## CuO$_{14}$S$_2$Tb$_2$Te$_2$ (P-1, no. 2)
r2SCAN+U results
remark: 4f levels left out
energy above hull: 0.0 meV/atom
density: 5.45 g/cm³
net moment without 4f moments: 0.00 μB per formula unit
formation energy with spin-orbit coupling: -2.089 eV/atom

## CaTeO4 (P21/c)
r2SCAN results
hole mass (along c): 1.1 m_e
hole mass (along b): 1.6 m_e
hole mass (normal to the bc plane): 7.1 m_e

## ErMo$_4$Na$_5$O$_{16}$ (I4$_1$/a, no. 88)
HSE06 results
electronic permittivity: 3.03
refractive index: 1.74
birefringence: 0.016
reflectance below the gap: 0.073
electronic polarisability: 35.0 Å³ per formula unit

## Fe$_2$In$_3$ (P-3m1, no. 164), -1% equibiaxial strain in (0001)
PBEsol+DMFT results
largest lasting moment of a d shell in the paramagnet: 1.671 μB
largest instantaneous moment of a d shell: 2.228 μB
mass enhancement of the quasiparticles: 4.129